DFT results

compound, symmetry, functional, result
ordered Ta0.5Nb0.5, "I4_1/amd, #141", MS1, unit cell volume (8 atoms) 141.6 Å³; volume per atom 17.70 Å³
Al2Fe3Si4, "Cmcm, #63", r2SCAN, unit cell volume 438.5 Å³; number of atoms in the cell 36; volume per atom 12.18 Å³
InN2Sc, "P4/mmm, #123", LDA, unit cell volume 46.17 Å³; number of formula units Z 1
BiGa8O24V7, "P-3m1, #164", r2SCAN+U, unit cell volume 426.4 Å³; number of formula units Z 1
Rh7Pt2, P-31m, r2SCAN, unit cell volume 126.6 Å³; number of atoms in the cell 9; volume per atom 14.07 Å³
FeNi4, "I4/m, #87", r2SCAN, unit cell volume (Z = 2) 107.8 Å³
Li3P2Zr, "P-3m1, #164", PBEsol, unit cell volume (6 atoms) 83.58 Å³
Cr2RuS5, "C2/c, #15", r2SCAN+rVV10, unit cell volume 524.8 Å³; number of atoms in the cell 32; volume per atom 16.40 Å³
CoInTi2, "F-43m, #216", PBEsol, unit cell volume 244.8 Å³; number of atoms in the cell 16; volume per atom 15.30 Å³
GeSiSn2, "Pmm2, #25", revTPSS, unit cell volume 109.7 Å³; number of formula units Z 1; volume per atom 27.42 Å³
Fe3O12Ti5, "P1, #1", r2SCAN+U, unit cell volume (20 atoms) 212.8 Å³
CdZn4Se5, I-4m2, MACE-MPA-0 (machine-learned potential), unit cell volume 498.4 Å³; number of atoms in the cell 20; volume per atom 24.92 Å³
GeS, P-6m2, PBEsol, unit cell volume 37.87 Å³; number of formula units Z 1; volume per atom 18.94 Å³
vanadium(III) oxide chloride, "Pmmn, #59", r2SCAN+U+rVV10, unit cell volume (6 atoms) 98.34 Å³
AuCl4Ga, "C2/m, #12", PBE+D3(BJ), unit cell volume 282.9 Å³; number of atoms in the cell 12; volume per atom 23.57 Å³
defect chalcopyrite mercury gallium telluride, -, PET-OMAD-S (machine-learned potential), unit cell volume 437.5 Å³; number of formula units Z 2
Cd3Hg2S3Te2, "Cm, #8", Stillinger-Weber (force field), unit cell volume 563.0 Å³; number of formula units Z 2; volume per atom 28.15 Å³
MnCoAgGe, F-43m, PBEsol, unit cell volume 215.8 Å³; number of atoms in the cell 16
Fe7Pt, P4/mmm, SevenNet-0 (machine-learned potential), unit cell volume 98.90 Å³; number of atoms in the cell 8
Nb8Cu, I4/mmm, HISS, unit cell volume (Z = 2) 311.1 Å³
GeSc4Te7, "P-3m1, #164", rVV10, unit cell volume 363.7 Å³; number of formula units Z 1
Ca3S4Sb2Te2, "R-3m, #166", BEEF-vdW, "unit cell volume (hexagonal axes, Z = 3) 912.4 Å³"
HfWCSi, R3m, SOGGA11, unit cell volume (hexagonal axes) 176.7 Å³; number of atoms in the cell 12; volume per atom 14.72 Å³
Fe4MgZr, "F-43m, #216", HSE06, unit cell volume (24 atoms) 371.5 Å³; volume per atom 15.48 Å³